Simulation summary

## Co2InY (space group Pmma, no. 51), (001) face
r²SCAN results
WF: 3.98 eV